Simulation summary

monoclinic LaCN2Cl (P21/m, monoclinic) by r²SCAN → cell volume V (Z = 2) 160.2 Å³
AlOCl (Pmmn) by PET-MAD (a learned potential that was trained on r2SCAN), at its own relaxed structure and not DFT's → cell volume V 91.50 Å³, number of atoms in the cell 6
trigonal BaMnOsO6 (P312, trigonal) by SevenNet-0 (machine-learned potential) → cell volume V 136.7 Å³, number of atoms in the cell 9
cubic AuGaSi (F-43m, cubic) by PET-OMat-S (machine-learned potential) → cell volume V 226.6 Å³, number of atoms in the cell 12
trigonal NaMgAlP2 (P3m1, trigonal) by HSE → cell volume V (5 atoms) 103.7 Å³
tetragonal RbFe2As2 (I4/mmm, tetragonal) by r²SCAN → cell volume V (Z = 2) 228.6 Å³, volume per atom 22.86 Å³
CO2 (Cmce) by r2SCAN+rVV10 (remark: doubtful) → cell volume V (Z = 4) 161.7 Å³
trigonal MgNi3Ag2 (P-3m1, trigonal) by HSE → cell volume V 82.68 Å³, number of formula units Z 1
cubic TaNiCu4 (F-43m, cubic) by SevenNet-l3i5 (machine-learned potential) → cell volume V (24 atoms) 300.1 Å³
trigonal GaBNSb (P3m1, trigonal) by rev-vdW-DF2 → cell volume V (Z = 3) 186.8 Å³
rhombohedral Rh4Bi3PS4 (R3, rhombohedral) by HSE → cell volume V (hexagonal axes) 659.1 Å³, number of formula units Z 3, volume per atom 18.31 Å³
B2 muriate of potash by GGA-PBEsol → cell volume V 51.58 Å³, number of formula units Z 1
orthorhombic platinum monogermanide by PET-OMat-S (machine-learned potential) → cell volume V (Z = 4) 134.7 Å³
tetragonal CoNi3Al4 (P4/mmm, tetragonal) by GGA-PBEsol → cell volume V (8 atoms) 92.87 Å³
Rh3In2Se2 (R-3m) by r²SCAN → cell volume V (hexagonal axes, 21 atoms) 394.2 Å³
tetragonal RbK3Na4S4 (I4mm, tetragonal) by PET-OMat-S (machine-learned potential) → cell volume V 650.5 Å³, number of formula units Z 2
monoclinic CdSnAsSb (Cm, monoclinic) by GAM → cell volume V 278.7 Å³, number of atoms in the cell 8
P2NH3S2 (Cm) by r2SCAN+D4 → cell volume V 525.1 Å³, number of atoms in the cell 32
FeIn12 (Im-3) by GGA-PBEsol → cell volume V 614.1 Å³, number of atoms in the cell 26
rhombohedral Y2ScInN4 (R3m, rhombohedral) by GGA-PBE → cell volume V (hexagonal axes) 323.9 Å³, number of formula units Z 3, volume per atom 13.50 Å³
TaNbO5 (Pm) by GGA-PBEsol → cell volume V (7 atoms) 96.14 Å³, volume per atom 13.73 Å³
tetragonal zirconium silicon telluride (P4/nmm, tetragonal) by MACE-MPA-0 (machine-learned potential) → cell volume V 143.0 Å³, number of formula units Z 2, volume per atom 23.84 Å³
HgBe3S2Se2 (Pmm2) by PET-MAD-S 1.6+D3(BJ) (machine-learned potential) → cell volume V 144.1 Å³, number of formula units Z 1
orthorhombic Cs2PtCl2Br2 (Pmm2, orthorhombic) by HISS → cell volume V (Z = 1) 280.7 Å³, volume per atom 40.10 Å³
triclinic Y4Al4O11 (P1, triclinic) by r²SCAN → cell volume V 202.9 Å³, number of formula units Z 1
HgPI (R3m) by PBE+D3(BJ) → cell volume V (hexagonal axes) 275.4 Å³, number of formula units Z 3, volume per atom 30.60 Å³
monoclinic ZrTi3SSe7 (Cm, monoclinic) by rev-vdW-DF2 → cell volume V 529.6 Å³, number of formula units Z 2
triclinic Cd2Ga2Sn3 (P-1, triclinic) by GGA-PBEsol → cell volume V (7 atoms) 166.0 Å³
Na3Li8CuAl12O24 (P-3m1) by HSE → cell volume V 404.6 Å³, number of formula units Z 1
CTe2 (Pa-3) by rVV10 → cell volume V (12 atoms) 417.1 Å³, volume per atom 34.76 Å³
Mn3Pt4Ga (I4/mmm) by r²SCAN → cell volume V 235.5 Å³, number of atoms in the cell 16, volume per atom 14.72 Å³
tetragonal FeCrTeO6 (P-421m, tetragonal) by r2SCAN+U → cell volume V 191.2 Å³, number of atoms in the cell 18